Simulation summary

Calculations on Eu2MnSbO7 in Imma with HSE06 yield a calculated min. direct gap of 0.79 eV. With r2SCAN+U+rVV10, we obtain for Br8Fe2V in C2/m, no. 12 an energy above the hull (EAH) of 73 meV per atom and a ρ_calc of 4.11 g cm⁻³. Calculations on a dilute Mn impurity in AsCr2 in P-62m, no. 189 with r2SCAN (remark: it replaces Cr) yield a heat of solution ΔH_sol at the solubility limit of -0.18 eV, a volume change of the host lattice of 0.1 Å³ per solute atom and an impurity moment μ_imp of 4.0 Bohr magnetons. Calculations on Al2B4PSb5 in P3m1, no. 156 with PBEsol yield an elastic modulus C33 of 204.9 GPa, an elastic modulus C44 of 41.04 GPa, a Poisson's ratio (Voigt–Reuss–Hill average) of 0.257, a calculated Vickers hardness (empirical relation) of 7.609 GPa, a longitudinal wave velocity of the polycrystalline aggregate of 5.473 km/s and a polycrystalline transverse sound velocity of 3.132 km/s. With r2SCAN, we obtain for Be3Te5Zn2 in C2, no. 5 a heat of formation of -0.50 eV atom⁻¹. With HSE06, we obtain for HfSi6TiW in P2, no. 3 (remark: doubtful: it includes the strain energy of another functional's geometry) a heat of formation of -0.47 eV atom⁻¹. With rVV10, we obtain for C3H3BrN2O3 in P21/m, no. 11 (+1% biaxial strain in the (100) plane, other dimensions held) a me* of 4.16 m_0. With r2SCAN+rVV10, we obtain for aluminum strontium oxide glass (Sr/(Al+Sr) = 0.05) (remark: a learned potential made the glass) a Cahill-Pohl minimum thermal conductivity at room temperature of 1.4 W/mK, a Cahill minimum lattice thermal conductivity κ_min at high temperature of 1.9 W/mK, a vL of 7.91 km/s and a vT of 4.36 km/s. With r2SCAN+rVV10, we obtain for AuRuTe4 in P2/m, no. 10 a Bader partial charge averaged over Au sites of -0.28 e, a Bader partial charge averaged over Ru sites of -0.04 e and a Bader partial charge averaged over Te sites of 0.08 e. With r2SCAN+rVV10, we obtain for 1L-PtO2/1L-SnSb2Te4 a binding energy between the layers of 17.25 meV/Å^2 and an interface spacing of 3.014 Å. Calculations on TiNbO4 in P21/c with r2SCAN+U yield a ΔE to next VB (same spin) of 0.00 eV. With PBEsol, we obtain for AuIn3O6 in P-1, no. 2 a heat of formation of -1.25 eV atom⁻¹.